First-principles data

Ta5V3N6 (C2/m) was studied in r2SCAN, where its volume of the unit cell equals 305.1 Å³ and its number of formula units Z equals 2.

Ba<sub>2</sub>LaSbO<sub>6</sub> (R-3) was studied in PBE, where its volume of the unit cell (hexagonal axes, Z = 3) equals 502.7 Å³.

Within PET-MAD-S 1.6 (machine-learned potential), ordered NbRhAs<sub>0.75</sub>P<sub>0.25</sub> (Pm) is found to have a volume of the unit cell of 181.6 Å³ and a number of atoms in the cell of 12.

B20 RuSi was studied in PBE, where its volume of the unit cell equals 106.2 Å³ and its number of atoms in the cell equals 8.

the Cu-Cd-Zn compound Cu<sub>3</sub>Cd<sub>2</sub>Zn (R-3m) was studied in r2SCAN, where its volume of the unit cell (hexagonal axes, 18 atoms) equals 264.2 Å³.

Within PBEsol, CoPt3Cu5 (Fmm2) is found to have a volume of the unit cell of 455.7 Å³ and a number of atoms in the cell of 36.

MoNiPt2 (Pmmm) was studied in r2SCAN, where its volume of the unit cell (4 atoms) equals 56.32 Å³.

Within PBEsol, the Mo-Nb compound Mo<sub>5</sub>Nb<sub>3</sub> (P4/mmm) is found to have a volume of the unit cell (8 atoms) of 128.6 Å³.

Within PBEsol, Ba<sub>4</sub>SeTe<sub>3</sub> (Pmmm) is found to have a volume of the unit cell of 321.3 Å³ and a number of formula units Z of 1.

Within HSE06, Ba<sub>15</sub>Zr<sub>4</sub>Ti<sub>12</sub>GeO<sub>48</sub> (Cm) is found to have a volume of the unit cell of 2136 Å³ and a number of formula units Z of 2.

Within TM, the Ta-Ti-Mo compound Ta<sub>2</sub>TiMo<sub>5</sub> (Fmmm) is found to have a volume of the unit cell of 514.3 Å³, a number of formula units Z of 4 and a volume per atom of 16.07 Å³.

Within AM05, CsRbK2Pt2Te4 (C2) is found to have a volume of the unit cell of 695.6 Å³, a number of formula units Z of 2 and a volume per atom of 34.78 Å³.

Ge<sub>2</sub>ZrSnO<sub>6</sub> (Fm-3m) was studied in LDA, where its volume of the unit cell equals 511.7 Å³, its number of atoms in the cell equals 40 and its volume per atom equals 12.79 Å³.

rock-salt SrSe was studied in LDA, where its volume of the unit cell (8 atoms) equals 229.6 Å³ and its volume per atom equals 28.70 Å³.

1T-LiTiS<sub>2</sub> (P-3m1) was studied in MACE-MPA-0 (machine-learned potential), where its volume of the unit cell equals 63.94 Å³, its number of atoms in the cell equals 4 and its volume per atom equals 15.99 Å³.

BaSrAuZn (R3m) was studied in r2SCAN, where its volume of the unit cell (hexagonal axes) equals 449.2 Å³ and its number of formula units Z equals 3.

Within r²SCAN+U, Zn2NiIrO6 (P21/c) is found to have a volume of the unit cell (20 atoms) of 202.0 Å³ and a volume per atom of 10.10 Å³.

Within r2SCAN, rubidium plutonium tantalum oxide (Rb<sub>2</sub>PuTa<sub>3</sub>O<sub>12</sub>) (R-3m) is found to have a volume of the unit cell (hexagonal axes, 54 atoms) of 879.7 Å³.

defect chalcopyrite CdGa2Se4 (I-4) was studied in PBEsol+D3, where its volume of the unit cell equals 341.9 Å³ and its number of formula units Z equals 2.

Within r²SCANh, lanthanum molybdenum oxide (La<sub>2</sub>Mo<sub>3</sub>O<sub>12</sub>) (C2/c) is found to have a volume of the unit cell (68 atoms) of 1029 Å³ and a volume per atom of 15.13 Å³.

chromium bismuth cobalt oxide (Cr<sub>2</sub>BiCo<sub>3</sub>O<sub>8</sub>) (R-3m) was studied in PBE+U, where its volume of the unit cell (hexagonal axes, 42 atoms) equals 501.5 Å³.

Within r²SCAN+rVV10, strontium tantalum fluoride (Sr<sub>3</sub>TaF<sub>11</sub>) (P2<sub>1</sub>/c) is found to have a volume of the unit cell (60 atoms) of 832.2 Å³ and a volume per atom of 13.87 Å³.

Within r2SCAN, the V-Mo-Mn compound V<sub>4</sub>MoMn (P-3m1) is found to have a volume of the unit cell of 81.42 Å³ and a number of formula units Z of 1.

NdO2 (C2/m) was studied in PBEsol, where its volume of the unit cell equals 166.5 Å³, its number of formula units Z equals 4 and its volume per atom equals 13.88 Å³.

lithium aluminum oxide (LiAlO<sub>2</sub>) (I4<sub>1</sub>/amd) was studied in r2SCAN, where its volume of the unit cell equals 124.2 Å³ and its number of formula units Z equals 4.

Within r²SCAN+U, double perovskite Ca<sub>2</sub>CoTeO<sub>6</sub> is found to have a volume of the unit cell (Z = 2) of 235.8 Å³ and a volume per atom of 11.79 Å³.

the Ru-Pd-Zn compound RuPd<sub>4</sub>Zn<sub>5</sub> (P4/mmm) was studied in PBEsol, where its volume of the unit cell equals 136.0 Å³ and its number of formula units Z equals 1.

Within r²SCAN+rVV10, InSbO<sub>3</sub> (P2<sub>1</sub>/c) is found to have a volume of the unit cell of 282.4 Å³, a number of formula units Z of 4 and a volume per atom of 14.12 Å³.

rhombohedral perovskite LaAlO<sub>3</sub> was studied in SevenNet-0 (machine-learned potential), where its volume of the unit cell (hexagonal axes, Z = 6) equals 334.4 Å³.

Within r2SCAN, lithium gallium germanide (LiGaGe<sub>2</sub>) (C222<sub>1</sub>) is found to have a volume of the unit cell (16 atoms) of 314.2 Å³.

the Ta-Ti-Ru-Co compound TaTiRu<sub>3</sub>Co<sub>3</sub> (P4mm) was studied in rSCAN, where its volume of the unit cell equals 103.0 Å³ and its number of atoms in the cell equals 8.

Within r2SCAN, barium zinc silicide (BaZnSi) (I4<sub>1</sub>md) is found to have a volume of the unit cell (Z = 4) of 318.7 Å³ and a volume per atom of 26.56 Å³.